Formula & Symmetry & System & Functional & Absolute Seebeck coefficient S(T = 300 K) at doping level N = 1e+18 cm⁻³ [uV/K] & Absolute Seebeck coefficient S(T = 300 K) at doping level N = 1e+19 cm⁻³ [uV/K] & Absolute Seebeck coefficient S(T = 300 K) at doping level N = 1e+20 cm⁻³ [uV/K] & Absolute Seebeck coefficient S(T = 300 K) at doping level N = 1e+21 cm⁻³ [uV/K] \\
\hline
tetragonal Hg$_{4}$Te$_{2}$SeS & I$\bar{4}$2m & holes & HSE06 with spin–orbit coupling & 12 & 145 & 81 & 31 \\